First-principles data

- CaB5O7F3 (Cmc2_1, #36): r2SCAN meta-GGA (remark: signs depend on the cell's orientation) second harmonic generation (SHG) coefficient d31 -1.12 pm/V, second harmonic generation (SHG) coefficient d33 0.87 pm/V, second harmonic generation (SHG) coefficient d32 0.37 pm/V
- KCa2(HPO4)(H2PO4)3·2H2O (P1, #1): r2SCAN meta-GGA (remark: signs depend on the cell's orientation) second harmonic generation (SHG) coefficient d13 0.20 pm/V, second harmonic generation (SHG) coefficient d33 0.19 pm/V, second harmonic generation (SHG) coefficient d12 0.08 pm/V, second harmonic generation (SHG) coefficient d23 -0.07 pm/V, second harmonic generation (SHG) coefficient d31 -0.04 pm/V, second harmonic generation (SHG) coefficient d14 -0.04 pm/V
- NbTiAlO6 (P4_2nm, #102): r2SCAN meta-GGA (remark: signs depend on the cell's orientation) second harmonic generation (SHG) coefficient d33 4.48 pm/V, second harmonic generation (SHG) coefficient d31 -2.06 pm/V
- NaH2PO4·2H2O (P2_12_12_1, #19): r2SCAN meta-GGA (remark: signs depend on the cell's orientation) second harmonic generation (SHG) coefficient d14 0.18 pm/V
- CuLa3GeSe7 (P6_3, #173): r2SCAN meta-GGA (remark: signs depend on the cell's orientation) second harmonic generation (SHG) coefficient d31 -15.5 pm/V, second harmonic generation (SHG) coefficient d33 14.3 pm/V
- RhGaCa2O5 (Cmc2_1, #36): r2SCAN meta-GGA (remark: signs depend on the cell's orientation) second harmonic generation (SHG) coefficient d33 2.42 pm/V, second harmonic generation (SHG) coefficient d32 2.39 pm/V, second harmonic generation (SHG) coefficient d31 -2.28 pm/V